Computed values

BaAu2SbAs [P21/m]
functional: r2SCAN+rVV10
closest Au–As contact distance: 2.64 Å
closest Au–Sb contact distance: 2.77 Å
closest Ba–Au contact distance: 3.40 Å